First-principles data

| Formula | Symmetry | Method | Result |
|---|---|---|---|
| orthorhombic Sc₂(TeO₃)₃ | Pnma | r²SCAN | electron mass (along a) 1.6 m_e; electron mass (along b) 1.9 m_e; electron mass (along c) 4.0 m_e |
| orthorhombic BaSn₃S₄ | Cmcm | r²SCAN+rVV10 | electron mass (along b) 0.20 m_e; electron mass (along a) 0.24 m_e; electron mass (along c) 1.0 m_e |
| La2ScTiO6 | P21/c | r²SCAN+U | electron mass (at 4° from c) 1.1 m_e; electron mass (along b) 1.4 m_e; electron mass (at 4° from the normal to the bc plane) 1.8 m_e |
| monoclinic Li₂Dy₂HfS₆ | C2/m | r²SCAN | electron mass (along b) 0.49 m_e; electron mass (at 4° from a) 0.53 m_e; electron mass (at 4° from the normal to the ab plane) 0.76 m_e |
| orthorhombic Cs₂LiPS₄ | Fddd | r²SCAN+rVV10 | electron mass (along b) 0.72 m_e; electron mass (along a) 1.1 m_e; electron mass (along c) 1.2 m_e |
| monoclinic Rb₄MgCdPb₂ | C2/m | r²SCAN | electron mass (at 13° from c) 0.16 m_e; electron mass (along b) 0.20 m_e; electron mass (at 13° from the normal to the bc plane) 0.39 m_e |
| triclinic Ag₂PbAlF₈ | P-1 | r²SCAN | electron mass (at 20° from c) 2.8 m_e; electron mass (at 14° from [110]) 12 m_e; electron mass (at 21° from [1−10]) 26 m_e |
| triclinic Bi₃AsO₇ | P-1 | r²SCAN | electron mass (at 2° from [011]) 0.55 m_e; electron mass (at 3° from [01−1]) 0.62 m_e; electron mass (at 2° from the normal to the bc plane) 1.9 m_e |
| rhombohedral ScNb₃(PO₄)₆ | R3 | r²SCAN | electron mass (in the ab plane) 6.9 m_e; electron mass (along c) 7.9 m_e |
| monoclinic Sr₂SnS₄ | P2₁/c | r²SCAN+rVV10 | electron mass (at 10° from [101]) 0.34 m_e; electron mass (along b) 0.41 m_e; electron mass (at 9° from [10−1]) 0.64 m_e |
| orthorhombic K₅Pb₃As₃ | Pnma | r²SCAN+rVV10 | electron mass (along a) 0.50 m_e; electron mass (along b) 0.68 m_e; electron mass (along c) 1.8 m_e |
| orthorhombic Rb₂CuCl₂F₂ | Immm | r²SCAN | electron mass (along a) 2.0 m_e; electron mass (along c) 11 m_e; electron mass (along b) 38 m_e |
| hexagonal AgF | P6₃/mcm | r²SCAN | electron mass (in the ab plane) 0.75 m_e; electron mass (along c) 1.2 m_e |
| orthorhombic Ba(H₂S)(SH)₂ | Pmc2₁ | r²SCAN+rVV10 | electron mass (along a) 0.51 m_e; electron mass (along c) 0.97 m_e; electron mass (along b) 2.1 m_e |
| tetragonal Rb₂CaP₄O₁₂ | I-4 | r²SCAN | electron mass (in the ab plane) 0.53 m_e; electron mass (along c) 0.56 m_e |
| triclinic C₁₀H₁₃ClN₆O₃ | P-1 | r²SCAN+rVV10 | electron mass (at 3° from a) 3.2 m_e; electron mass (at 14° from the normal to the ac plane) 7.2 m_e |